hexagonal Co1 Ge1 Ti1 in P6$_{3}$/mmc, in the MnCoGe lattice / WC / density of states N(E) averaged over approximately E$_{F}$ ± 0.2 eV: 0.822 states/eV per atom / maximum local spin moment: 0.000 Bohr magnetons
hexagonal Al3 Mg3 Pt1 Sn2 in P$\bar{6}$2m / r²SCAN / DOS(E$_{F}$): 0.15 per eV per atom
tetragonal CsSH (cesium hydrosulfide) in I4/m / PBEsol, with HSE06's band energies / acoustic-phonon resistivity share ρ$_{ac}$/ρ for electrons (nearest 5%): 5 % / electron transport relaxation time τ$_{e}$: 6 fs / electron mobility μ$_{e}$ along the most favorable axis, from full electron–phonon matrix elements: 20 cm² V⁻¹ s⁻¹ / abs(S) at n$_{e}$ = 10¹⁸ cm⁻³ (same model): 440 uV/K / n-type density-of-states effective mass from HSE06 bands: 0.71 m0 / electron mobility perpendicular to the c axis in a tetragonal, trigonal or hexagonal crystal: 20 cm² V⁻¹ s⁻¹
orthorhombic Co6 Fe5 Ir1 in Cmmm / r²SCAN / volume: 11.7 Å³ per atom
double perovskite Sm$_{2}$CoMnO$_{6}$ / r2SCAN+U shifted to the HSE06 gap (remark: 4f levels left out) / direct absorption edge (α = 1 μm⁻¹): 3.02 eV / theoretical onset–gap separation (E$_{onset}$ − E$_{gap}$): 0.44 eV / direct absorption edge (α = 10 μm⁻¹): 3.06 eV / α$_{direct}$ at λ = 589 nm: 0.00 per μm / theoretical maximum power conversion efficiency of a 0.5 μm thick solar cell from direct absorption: 3.6 %
K2PaBr6 in P21/c / r2SCAN+rVV10 / average atomic basin volume of potassium from Bader analysis: 21.9 Å³ / average atomic basin volume of protactinium from Bader analysis: 20.5 Å³ / average atomic basin volume of bromine from Bader analysis: 41.4 Å³
BaCe2ZnS5 in I4/mcm / r²SCAN / occupation n_5p per Ba atom: 6.0 / normalized first moment of the occupied Ba 5p projected density of states about the VBM: -13.44 eV / occupation n_5d per Ce atom: 1.8 / occupation n_4f per Ce atom: 1.2 / normalized first moment of the occupied Ce 4f projected density of states about the VBM: -0.37 eV / occupation n_3d per Zn atom: 10
tetragonal N2 Pa2 Po1 in I4/mmm / r²SCAN / average QTAIM charge of Pa: 2.16 e / average QTAIM charge of N: -1.63 e / average QTAIM charge of Po: -1.07 e
amorphous Ti30Cu20Ni20Nb15Zr15 / r²SCAN (remark: a learned potential made the glass) / specific heat capacity in the harmonic approximation at 500 K: 0.367 J/g·K / specific heat capacity in the harmonic approximation at 600 K: 0.370 J/g·K
cubic Ta12 Ti1 W2 Zr1 in Fm$\bar{3}$, +2% [110] uniaxial strain / r²SCAN / D$_{calc}$: 15.13 g/cm^3 / avg. NN distance r$_{NN}$: 2.693 Å / shortest W–neighbor distance in the first coordination shell: 2.909 Å / maximum distance from W to its first-shell neighbors: 3.001 Å / mean transverse normal strain: -0.752 %
CePdSb in P63/mmc / PET-OMat-S (machine-learned potential) / volume: 24.7 Å³ per atom
HfO$_{2}$(001) (Pbca)/Ba$_{2}$ZrS$_{4}$(001) interface / r2SCAN+rVV10 with HSE06 band edges / VBM of the film relative to the substrate: -1.20 eV / CBM of the film relative to the substrate: 3.45 eV
trigonal Al2 N1 Ti6 in P$\bar{3}$m1, neutral Ti-on-Al antisite, 27-site supercell / N12 / density of states N(E) averaged over approximately E$_{F}$ ± 0.4 eV: 1.092 states/eV per atom
rhombohedral La2 N1 O1 in R$\bar{3}$m / r²SCAN / reflectance (λ = 450 nm): 11 % / reflectance (λ = 550 nm): 1 % / reflectance (λ = 633 nm): 72 % / reflectance (λ = 650 nm): 78 %
YbPtAl in Pnma / r²SCAN / ε$_{2}$ at 3 eV excluding the intraband (Drude) term: 11 / ε$_{2}$ at 5 eV excluding the intraband (Drude) term: 6.3
LaCuO3 in Ama2 / r²SCAN / electron–LO-phonon coupling constant α$_{e}$: 2.98 / electron polaron binding energy: 144 meV / electron polaron mass: 5.5 m0 / hole Fröhlich coupling constant: 3.86 / polaron binding energy for holes: 189 meV / effective mass of the hole polaron: 13 m0